monolayer Bi2Te3 on NbN(100) by r²SCAN+rVV10 → unrelaxed work of separation 0.957 J/m², spacing 2.887 Å, work function of the contact 3.213 eV, change of vacuum level on adding the sheet 0.889 eV
Td-WTe<sub>2</sub>/1L HfS<sub>2</sub> contact by r²SCAN+rVV10 → unrelaxed work of separation 0.253 J/m², spacing 3.34 Å, work function of the contact 4.66 eV, change of vacuum level on adding the sheet 0.480 eV
TaN(110)/1L WSe<sub>2</sub> contact by r²SCAN+rVV10 → unrelaxed work of separation 1.218 J/m², spacing 2.61 Å, work function of the contact 4.380 eV, change of vacuum level on adding the sheet -0.363 eV
Ru(10-10)/1L TiS<sub>3</sub> contact by r²SCAN+rVV10 (remark: the sheet didn't stay whole) → unrelaxed work of separation 4.084 J/m², spacing 1.736 Å, work function of the contact 4.852 eV, change of vacuum level on adding the sheet 0.029 eV
monolayer PdS2 on NbC(100) by r²SCAN+rVV10 → unrelaxed work of separation 0.946 J/m², spacing 2.70 Å, work function of the contact 3.70 eV, change of vacuum level on adding the sheet 0.773 eV
RuO<sub>2</sub>(110)/1L SnS contact by r²SCAN+rVV10 (remark: the sheet didn't stay whole) → unrelaxed work of separation 1.73 J/m², spacing 1.60 Å, work function of the contact 5.48 eV, change of vacuum level on adding the sheet -1.20 eV
W(110)/1L GeSe contact by r²SCAN+rVV10 (remark: the sheet didn't stay whole) → unrelaxed work of separation 3.87 J/m², spacing 2.17 Å, work function of the contact 5.00 eV, change of vacuum level on adding the sheet -0.405 eV
monolayer Bi2Se3 on VTe2 by r²SCAN+rVV10 → unrelaxed work of separation 0.257 J/m², spacing 3.53 Å, work function of the contact 4.82 eV, change of vacuum level on adding the sheet 0.150 eV